Simulation summary

Crystal  Symmetry  System  Functional  Cell length a [Å]  c [Å]  Average distance from the impurity site to the 4 nearest atoms [Å]  Volume change per atom [%]
CdHgZn<sub>6</sub>Se<sub>8</sub>  P-42m  Zn-site Sb (Sb<sub>Zn</sub>) (site 1 of 3), doped with 16.7% antimony  r²SCAN  5.797  12.29  2.864  6.510